First-principles data

DFT (r2SCAN) run on Ni5Pd3 (P4/mmm) finished: reflectance (λ = 450 nm) = 67 %, reflectance (λ = 550 nm) = 68 %, reflectance (λ = 633 nm) = 71 %, reflectance (λ = 650 nm) = 72 %
hybrid DFT (HSE06) run on ordered Ga0.25Al0.75Sb (P-43m) finished: calculated E_gap = 1.1 eV
DFT (r2SCAN) run on Ba2Zn3Ga4Sn (P-4m2), neutral Ga vacancy (site 2 of 3), 30-atom cell finished: mean radial displacement of the defect's first coordination shell (positive outward) = 0.053 Å, largest host-atom relaxation distance = 0.263 Å
DFT (r2SCAN) run on Mg3Ga2Al3 (P63/mmc) finished: imaginary dielectric function ε2 (interband only) at 3 eV = 11, imaginary dielectric function ε2 (interband only) at 5 eV = 2.4